Computed values

AcC2CsO6 (space group C2/c, No. 15) was studied in DFT-r2SCAN, where its mean Bader charge (Cs) equals 0.90 e, its mean Bader charge (Ac) equals 2.44 e, its mean Bader charge (C) equals 2.35 e and its mean Bader charge (O) equals -1.34 e.
Mg_La in La4O7Se3Si2 (space group I41/amd, No. 141) (Wyckoff position 16h (0, 0.01, 0.33), at the chemical potential limit most favourable to the defect) was studied in r2SCAN with HSE06 band edges, where its formation energy with Fermi level at valence band top (charge +1) equals 1.45 eV, its formation energy with Fermi level at valence band top (charge 0) equals 1.76 eV and its formation energy with Fermi level at valence band top (charge -1) equals 2.53 eV.
C5H3AgO3 (space group P21/c, No. 14) was studied in r2SCAN+rVV10, where its field gradient Vzz (Ag) equals -13.1 ×10²¹ V/m² and its field gradient's asymmetry (Ag) equals 0.43.
Within r2SCAN+rVV10 with HSE06 band edges, an InGaP2 (100) [P-4m2] [zincblende (110)]/lead selenide (100) [Fm-3m] junction is found to have a valence offset (film less substrate) of -0.350 eV.